First-principles data

With r2SCAN+rVV10, we obtain for Br4 K1 Rb2 Tl1 [P2/m] an electron density-of-states effective mass of 0.70 m0, a 300 K effective density of conduction-band states N_C of 1.5e+19 cm^-3, an energy separation between the two lowest conduction bands of 0.76 eV, a m_h* of 3.7 m0, a valence-band density-of-states effective mass of 6.8 m0 and an effective density of states for holes at room temperature of 4.5e+20 cm^-3.
With r2SCAN, we obtain for Cs4RbF5 [I4/m] an electron density-of-states effective mass of 0.43 m0, a 300 K effective density of conduction-band states N_C of 7.1e+18 cm^-3, an energy separation between the two lowest conduction bands of 1.06 eV, a m_h* of 2.4 m0, a valence-band density-of-states effective mass of 6.0 m0 and an effective density of states for holes at room temperature of 3.7e+20 cm^-3.
Calculations on Li4CrSiO6 [C2] with r2SCAN+U yield an electron density-of-states effective mass of 4.0 m0, a 300 K effective density of conduction-band states N_C of 2e+20 cm^-3, an energy difference from the first conduction band to the next with the same spin of 2.54 eV, a separation between E_c↑ and E_c↓ of 1.61 eV, a m_h* of 3.1 m0 and a valence-band density-of-states effective mass of 1.9 m0.
With r2SCAN, we obtain for O6 Sb2 W1 [P2_1] an electron density-of-states effective mass of 3.0 m0, a 300 K effective density of conduction-band states N_C of 1.3e+20 cm^-3, an energy separation between the two lowest conduction bands of 0.68 eV, a m_h* of 1.4 m0, a valence-band density-of-states effective mass of 2.4 m0 and an effective density of states for holes at room temperature of 9.3e+19 cm^-3.
Calculations on N2 Si1 Sr1 [Pna2_1] with r2SCAN yield an electron density-of-states effective mass of 4.3 m0, a 300 K effective density of conduction-band states N_C of 2.3e+20 cm^-3, an energy separation between the two lowest conduction bands of 0.18 eV, a m_h* of 1.5 m0, a valence-band density-of-states effective mass of 1.8 m0 and an effective density of states for holes at room temperature of 6.1e+19 cm^-3.
With r2SCAN+rVV10, we obtain for Br5 I2 Mg2 Rb3 [I4/mmm] an electron density-of-states effective mass of 0.49 m0, a 300 K effective density of conduction-band states N_C of 8.5e+18 cm^-3, an energy separation between the two lowest conduction bands of 0.90 eV, a m_h* of 2.5 m0, a valence-band density-of-states effective mass of 3.9 m0 and an effective density of states for holes at room temperature of 1.9e+20 cm^-3.
Calculations on Rb1 S1 Se2 Ti1 [P-1] with r2SCAN+rVV10 yield an electron density-of-states effective mass of 4.1 m0, a 300 K effective density of conduction-band states N_C of 2.1e+20 cm^-3, an energy separation between the two lowest conduction bands of 0.16 eV, a m_h* of 0.90 m0, a valence-band density-of-states effective mass of 1.4 m0 and an effective density of states for holes at room temperature of 4e+19 cm^-3.
With r2SCAN+U, we obtain for Ac1 Cr1 O3 [Pm-3m] an electron density-of-states effective mass of 4.3 m0, a 300 K effective density of conduction-band states N_C of 2.2e+20 cm^-3, an energy difference from the first conduction band to the next with the same spin of 0.00 eV, a m_h* of 3.8 m0, a valence-band density-of-states effective mass of 15 m0 and an effective density of states for holes at room temperature of 1.5e+21 cm^-3.